{"compound": "(11-20) TaVN surface", "space_group": "P3m1, no. 156", "system": "slab thickness = 6.0 Å", "method": "PBEsol+DMFT", "electronic heat capacity coefficient [mJ/(mol K²)]": 9.987}
{"compound": "Pt5Co2Sn", "space_group": "I4/mmm, no. 139", "method": "PBEsol+DMFT", "electronic heat capacity coefficient [mJ/(mol K²)]": 171.44}
{"compound": "Pt8Al", "system": "(100)-oriented film, thickness ≈ 8 Å, indexed as {110} in the underlying cubic cell, Ni substituted for the outermost Pt", "method": "PBEsol+DMFT", "electronic heat capacity coefficient [mJ/(mol K²)]": 87.219}
{"compound": "CrB-type nickel monoboride (NiB)", "method": "PBEsol+DMFT", "electronic heat capacity coefficient [mJ/(mol K²)]": 1.442}
{"compound": "NiAg2CuO4", "space_group": "P2/m, no. 10", "system": "biaxial ε∥ = -0.5%, (001) plane", "method": "PBEsol+DMFT", "electronic heat capacity coefficient [mJ/(mol K²)]": 15.704}
{"compound": "BaPbTiNbO6", "space_group": "I4/mmm, no. 139", "system": "under 3 GPa", "method": "PBEsol+DMFT", "electronic heat capacity coefficient [mJ/(mol K²)]": 8.19}
{"compound": "(10-11) Rh4Co surface", "space_group": "R-3m, no. 166", "system": "slab thickness = 6.9 Å", "method": "PBEsol+DMFT", "electronic heat capacity coefficient [mJ/(mol K²)]": 47.495}
{"compound": "HfTiN2", "space_group": "R-3m", "method": "PBEsol+DMFT", "electronic heat capacity coefficient [mJ/(mol K²)]": 4.336}
{"compound": "CrAl2", "space_group": "P6/mmm, no. 191", "method": "PBEsol+DMFT", "electronic heat capacity coefficient [mJ/(mol K²)]": 10.302}
{"compound": "V2PSe2", "space_group": "R-3m, no. 166", "system": "fixed Ti2PSe2 cell", "method": "PBEsol+DMFT", "electronic heat capacity coefficient [mJ/(mol K²)]": 19.745}
{"compound": "FeCo3Si2", "space_group": "C2/m, no. 12", "system": "ordered C2/m structure with 41% unlike-atom pairs", "method": "PBEsol+DMFT", "electronic heat capacity coefficient [mJ/(mol K²)]": 34.926}
{"compound": "Rh2In2Sn", "system": "(10-10)-oriented film, ~8 Å thick, indexed on the ordered crystal's axes", "method": "PBEsol+DMFT", "electronic heat capacity coefficient [mJ/(mol K²)]": 7.125}
{"compound": "RhAg2Cu3", "space_group": "P3m1, no. 156", "method": "PBEsol+DMFT", "electronic heat capacity coefficient [mJ/(mol K²)]": 12.180}
{"compound": "Ti", "space_group": "Im-3m", "experimental value": "Ti (hcp, P63/mmc): Sommerfeld coefficient 3.32 mJ/(mol K²)", "method": "PBEsol+DMFT", "electronic heat capacity coefficient [mJ/(mol K²)]": 6.454}
{"compound": "PtRu", "space_group": "R-3m", "method": "PBEsol+DMFT", "electronic heat capacity coefficient [mJ/(mol K²)]": 8.756}
{"compound": "Zr10CrW", "space_group": "P-1", "system": "-1.6% biaxial strain in the (001) plane", "method": "PBEsol+DMFT", "electronic heat capacity coefficient [mJ/(mol K²)]": 43.73}
{"compound": "BaCoGa6", "space_group": "P4/mmm, no. 123", "method": "PBEsol+DMFT", "electronic heat capacity coefficient [mJ/(mol K²)]": 11.232}
{"compound": "TiCo7", "space_group": "P-6m2, no. 187", "system": "biaxial ε∥ = +1.5%, (0001) plane", "method": "PBEsol+DMFT", "electronic heat capacity coefficient [mJ/(mol K²)]": 58.848}
{"compound": "Hf3Zr6Ti3Fe2Se4", "space_group": "P31m, no. 157", "method": "PBEsol+DMFT", "electronic heat capacity coefficient [mJ/(mol K²)]": 40.43}
{"compound": "(001) Ta4Pd surface", "space_group": "Fmmm, no. 69", "system": "slab thickness = 11.1 Å", "method": "PBEsol+DMFT", "electronic heat capacity coefficient [mJ/(mol K²)]": 11.280}
{"compound": "PdSi2P3", "space_group": "Imm2, no. 44", "method": "PBEsol+DMFT", "electronic heat capacity coefficient [mJ/(mol K²)]": 1.740}
{"compound": "ZrNbSn", "space_group": "I4/mmm, no. 139", "method": "PBEsol+DMFT", "electronic heat capacity coefficient [mJ/(mol K²)]": 4.398}
{"compound": "CaRhCl6", "space_group": "R-3", "method": "PBEsol+DMFT", "electronic heat capacity coefficient [mJ/(mol K²)]": 32.016}
{"compound": "Sc4Fe2O", "space_group": "I4/mmm, no. 139", "system": "fixed Sc4Ga2O cell", "method": "PBEsol+DMFT", "electronic heat capacity coefficient [mJ/(mol K²)]": 60.109}